When YCuS2 (P3m1, #156) is calculated with DFT (r2SCAN) (remark: without LO-TO splitting), the highest zone-center phonon frequency is 342 cm⁻¹.